Simulation summary

We ran DFT-PBEsol on CoCuRu2W4 (space group Amm2, #38) and found that its unit cell volume (Z = 2) is 222.7 Å³ and its volume per atom is 13.92 Å³.
We ran PET-OMat-S (machine-learned potential) on B2NiPd (space group Pmn2_1, #31) and found that its conventional cell volume is 74.70 Å³, its number of atoms in the cell is 8 and its volume per atom is 9.338 Å³.
When CrN4Nb2Ti (space group Imma, #74) is calculated with DFT-r2SCAN, the cell volume is 320.6 Å³, the number of atoms in the cell is 32 and the volume per atom is 10.02 Å³.
When LiOH (space group P4/nmm) is calculated with LAK, the conventional cell volume is 52.44 Å³ and the number of formula units Z is 2.
When InNi3Pd3Sn (space group Pm, #6) is calculated with DFT-r2SCAN, the unit-cell volume (Z = 1) is 115.5 Å³ and the volume per atom is 14.44 Å³.
We ran r²SCAN+rVV10 on HgSTeY (space group R-3m, #166) and found that its volume of the conventional unit cell (hexagonal axes) is 669.1 Å³ and its number of atoms in the cell is 24.
We ran DFT (LDA) on Si2TaZr (space group P2_1/m, #11) and found that its cell volume (Z = 2) is 125.9 Å³ and its volume per atom is 15.74 Å³.
When In2N5Sc3 (space group C2/m, #12) is calculated with DFT-PBEsol, the unit-cell volume is 234.5 Å³ and the number of formula units Z is 2.
When N4PbSiZn2 (space group Pm, #6) is calculated with DFT-r2SCAN, the volume of the unit cell (Z = 1) is 101.8 Å³.
When CaLi2S4Si (space group I-42m, #121) is calculated with DFT-PBEsol, the volume of the unit cell (16 atoms) is 300.3 Å³.
When AlGaIn2O6 (space group R3, #146) is calculated with MACE-MPA-0+D3(BJ) (machine-learned potential), the unit cell volume (hexagonal axes) is 323.3 Å³ and the number of formula units Z is 3.
When Hf3TiPd2 (space group P4mm) is calculated with DFT-HSE06, the unit cell volume is 111.6 Å³ and the number of formula units Z is 1.
When BaCo4N2 (space group Immm, #71) is calculated with DFT-r2SCAN, the unit cell volume (Z = 2) is 272.7 Å³ and the volume per atom is 19.48 Å³.
We ran DFT-r2SCAN on LuBi(BO3)2 (space group P-1) and found that its conventional cell volume is 241.0 Å³, its number of formula units Z is 2 and its volume per atom is 12.05 Å³.
When Mg3Se3Te4Zn4 (space group R3m, #160) is calculated with DFT-PBEsol, the unit cell volume (hexagonal axes, 42 atoms) is 1154 Å³.
When ZnSiN2 (space group P-6m2) is calculated with PBE+D3(BJ), the volume of the conventional unit cell is 46.07 Å³, the number of atoms in the cell is 4 and the volume per atom is 11.52 Å³.